With DFT (r2SCAN), we obtain for MnScB₄ (space group P6/mmm) a cell volume V (Z = 1) of 52.86 Å³. With r²SCAN+rVV10, we obtain for Cd₃HgBr₈ (space group R-3m) a unit cell volume (hexagonal axes) of 1043 Å³ and a number of atoms in the cell of 36. Calculations on yttrium palladium borocarbide (space group I4/mmm) with PET-OMat-S (machine-learned potential) yield a volume of the conventional unit cell of 153.3 Å³ and a number of formula units Z of 2. With DFT (r2SCAN), we obtain for Ti₂ZnSe₄ (space group Fd-3m) a volume of the unit cell of 1228 Å³, a number of formula units Z of 8 and a volume per atom of 21.92 Å³. With hybrid DFT (HSE06), we obtain for ScSr₂ (space group R-3m) a cell volume (hexagonal axes) of 384.4 Å³, a number of formula units Z of 3 and a volume per atom of 42.71 Å³. Calculations on silver indium ditelluride (space group R3m) with DFT (PBEsol) yield a volume of the unit cell (hexagonal axes) of 319.0 Å³ and a number of atoms in the cell of 12. Calculations on RuCePO (space group P4/nmm) with MACE-MPA-0 (machine-learned potential) yield a unit cell volume (8 atoms) of 128.7 Å³. With DFT (r2SCAN), we obtain for Ca3LaNP2 (space group Immm) a unit cell volume (14 atoms) of 335.9 Å³. With r²SCAN+rVV10, we obtain for Ag₃Rb₂Cs₇As₂I₆ (space group R-3m) a unit cell volume (hexagonal axes) of 2431 Å³ and a number of formula units Z of 3. Calculations on CrScLiSe₃ (space group P6₃22) with r²SCAN+rVV10 yield a conventional cell volume of 236.9 Å³ and a number of formula units Z of 2. Calculations on MoCa₂O₅ (space group C2) with DFT (r2SCAN) yield a cell volume V (Z = 2) of 242.1 Å³. Calculations on lithium indium double tungstate (space group C2/c) with DFT (r2SCAN) yield a unit cell volume (48 atoms) of 553.4 Å³.